DFT results

| Crystal | Space group | Method | Result |
|---|---|---|---|
| ZnRh4Hf5 | #123 | r²SCAN | interband ε2 (3 eV) 9.0; interband ε2 (5 eV) 12 |
| Li2VSiO5 | P4/nmm | r2SCAN+U | elastic constant (C11) 259 GPa; elastic constant (C12) 69.8 GPa; elastic constant (C13) 74.1 GPa; elastic constant (C33) 129 GPa; elastic constant (C44) 67.7 GPa; elastic constant (C66) 72.8 GPa |